Computed values

With r²SCAN+rVV10, we obtain for TiSi(001) on a PdCoO₂(0001) substrate a work of interfacial separation of 4.91 J/m², a shortest interatomic distance across the interface of 2.27 Å and a ΔΦ (TiSi relative to PdCoO₂) of -0.54 eV.